| crystal | symmetry | functional | ⟨ε2^inter⟩ (800–2500 nm) |
|---|---|---|---|
| Ti5Si | R32 | r2SCAN | 38 |
| LiSmSn | P63mc | r2SCAN | 17 |
| TiCaAs2 | R-3m | r2SCAN | 18 |
| Cu4PdSr | F-43m | r2SCAN | 41 |
| V4Mo3Sn | P4/mmm | r2SCAN | 58 |
| Y3ScSb2 | Immm | r2SCAN+rVV10 | 17 |
| Rh2ZrHf3 | P4mm | r2SCAN | 33 |
| GaCuZr | P63/mmc | r2SCAN | 27 |
| In4IrCa | Pmma | r2SCAN | 20 |
| Au4Hf3Si2 | P-62m | r2SCAN | 23 |
| AlPt5 | Cmmm | r2SCAN | 52 |
| NbTi3 | Pmmn | r2SCAN | 41 |
| Sn6Ca10F | I-42m | r2SCAN | 6.0 |
| InNb14Ti | P4/mmm | r2SCAN | 58 |
| NiAs-type TiAs | P63/mmc | r2SCAN | 24 |
| ZnAu11Ba | C2/m | r2SCAN | 44 |
| Ni7Hf3As4 | C2/m | r2SCAN | 31 |
| Al4Nb2Zr | I4/mmm | r2SCAN | 46 |